First-principles data

According to r²SCAN, MnAl2Ge in P63/mmc has a volume of the unit cell (8 atoms) of 114.6 Å³.

At the r²SCAN level, monoclinic Cu2HfS3 in C2/m, #12 shows a unit cell volume (24 atoms) of 444.0 Å³.

According to SevenNet-0 (machine-learned potential), hexagonal Se2TaZr in P-6m2, #187 has a unit cell volume (Z = 1) of 90.78 Å³.

At the PBEsol level, rhombohedral AgHgNi2Sc4 in R-3m, #166 shows a unit cell volume (hexagonal axes, 24 atoms) of 425.9 Å³.

At the r2SCAN+rVV10 level, orthorhombic lithium aluminum selenide (LiAlSe2) in Pna21, #33 shows a cell volume of 367.4 Å³ and a number of formula units Z of 4.

According to GFN1-xTB (tight binding), W3SnS4Se4 in Pmm2 (remark: doubtful: it relaxed to a cell whose proportions differ from the given one's by over 8%) has a unit cell volume (12 atoms) of 222.1 Å³.

According to r²SCAN, hexagonal Ga6LiNi6 in P6/mmm, #191 has a unit cell volume (Z = 1) of 168.5 Å³.

According to PET-OMat-S (machine-learned potential), ScPd2Al3 in P6/mmm has a volume of the conventional unit cell of 101.6 Å³ and a number of atoms in the cell of 6.

According to r²SCAN, Sc5Tl3 in P63/mcm has a cell volume (16 atoms) of 382.7 Å³.

According to r2SCAN+U, monoclinic F4NaNi in C2, #5 has a unit-cell volume of 446.0 Å³ and a number of atoms in the cell of 36.

At the PBEsol level, Pb3SeTe2 in C2/c shows a cell volume of 761.4 Å³ and a number of atoms in the cell of 24.

At the r²SCAN level, monoclinic B2CsNbO6 in Cm, #8 shows a volume of the conventional unit cell (Z = 2) of 297.8 Å³.